First-principles data

Calculations on WMoPt3 (space group C2/m) with r2SCAN yield a σ_abs/V for a small spherical nanoparticle in water at λ = 400–700 nm of 9.1 μm²/μm³ and a σ_abs/V for a small spherical nanoparticle in water at λ = 700–1350 nm of 3.0 μm²/μm³.
With LDA, we obtain for trigonal Ba2SeH2 (space group No. 164) an average electron effective mass of 0.61 m₀.
Calculations on orthorhombic Rb2TiPoS2 (space group No. 63) with r²SCAN + spin-orbit coupling yield a VB spin splitting of 0.00 meV, a coefficient α of the SOC-induced valence-band spin splitting of 0.00 eV Å, a conduction-band spin splitting of 0.00 meV and a spin-splitting parameter α of the conduction band of 0.00 eV Å.
With r2SCAN, we obtain for Cu2GeSe3 (space group Cc) an elastic stiffness constant C44 of 24.2 GPa, an elastic stiffness constant C55 of 25.0 GPa, an elastic stiffness constant C66 of 34.2 GPa, an elastic stiffness constant C15 of 10.8 GPa, an elastic stiffness constant C25 of -10.6 GPa and an elastic stiffness constant C35 of 0.5 GPa.
Calculations on tetragonal La4RuBi2 (space group No. 139) with r²SCAN+rVV10 yield a perceptual lightness L* of 72, a CIE 1976 a* coordinate of -2, a CIE b* of -3 and a CIELAB chroma of 4.
Calculations on RbMoCl6 (space group C2/c) with r²SCAN+U+rVV10 yield a distance to the convex hull of 2 meV atom⁻¹ and a D_calc of 3.15 g/cm³.
With r2SCAN, we obtain for ZrAs2O7 (space group C2/c) an electron m* at 3° relative to [10−1] of 0.60 m₀, an electron m* at 15° relative to [101] of 0.95 m₀ and an electron effective mass along the b axis of 1.4 m₀.
With r²SCAN with HSE06 band edges, we obtain for strontium incorporated on the silver sublattice (Sr_Ag) in tetragonal Ag2BeGeS4 (space group No. 82) (2c site (0, 0.5, 0.25), most favorable growth conditions for this defect) (remark: further charges may be stable) a formation energy at the VBM for charge state +1 of 0.11 eV and a formation energy at the VBM for charge state -1 of 4.41 eV.
Calculations on CrRuIr2 (space group P4/mmm) with r2SCAN yield an optical dielectric constant (real part, 633 nm) of 7.5 and an ε″(633 nm) of 42.
With r2SCAN, we obtain for rhombohedral PbTa2V2O11 (space group No. 166) an energy separation between the two highest valence bands of 0.08 eV.
With r2SCAN, we obtain for rhombohedral Tb2AuAl6Si4 (space group No. 166) a bare Drude plasma energy of 4.14 eV, a lowest of the three principal unscreened plasma energies of 1.45 eV, a position of the lowest plasmon resonance of 15.65 eV, an absorptance averaged over the solar spectrum in the opaque limit of 48 %, a fraction of daylight transmitted by a 10-nm-thick film of 24 % and an energy width ΔE of the hyperbolic window of 0.42 eV.
Calculations on valence-band holes in fibrous red P (space group No. 2) with r²SCAN + spin-orbit coupling yield a Seebeck coefficient α for a doping density of 1e+18/cm³ at 300 K of 553 uV/K, a Seebeck coefficient α for a doping density of 1e+19/cm³ at 300 K of 358 uV/K, a Seebeck coefficient α for a doping density of 1e+20/cm³ at 300 K of 186 uV/K and a Seebeck coefficient α for a doping density of 1e+21/cm³ at 300 K of 61 uV/K.